| Crystal | Symmetry | Method | Drude plasma energy ħΩ_p [eV] | v$_F$,rms [×10⁵ m/s] | λ × ρ$_0$ [×10⁻¹⁶ Ω m²] | Minimum unscreened plasma frequency [eV] | Highest plasma frequency ω$_p$ in any direction [eV] | Best-axis ρλ [×10⁻¹⁶ Ω m²] |
|---|---|---|---|---|---|---|---|---|
| Ta-Nb-Zn compound TaNbZn | Cmme | DFT (r2SCAN) | 5.47 | 5.04 | 9.26 | 3.79 | 6.54 | 6.35 |
| Y-Pt-Al compound Y$_3$Pt$_4$Al$_4$ | Immm | DFT (r2SCAN) | 3.72 | 4.05 | 16.3 | 3.01 | 4.81 | 10.3 |
| As$_5$Ba$_8$S | I$\bar{4}$ | r2SCAN+rVV10 | 1.22 | 1.49 | 56.5 | 1.20 | 1.26 | 51.6 |
| Ca-Rh-Cu compound Ca$_8$Rh$_2$Cu | Cm | DFT (r2SCAN) | 2.24 | 3.23 | 33.8 | 2.02 | 2.51 | 26.8 |
| LuPdGe | Imm2 | DFT (r2SCAN) | 3.14 | 4.52 | 25.9 | 2.19 | 4.08 | 14.4 |
| MgCoIn | Pmmm | DFT (r2SCAN) | 1.06 | 2.68 | 137 | 0.99 | 1.17 | 130 |
| Nb-Co-Pt compound Nb$_2$Co$_3$Pt$_2$ | C2/m | DFT (r2SCAN) | 3.28 | 3.02 | 15.5 | 2.60 | 3.90 | 11.2 |
| B$_2$CCo$_2$Y | I4/mmm | DFT (r2SCAN) | 3.19 | 3.29 | 16.6 | 2.69 | 3.41 | 14.6 |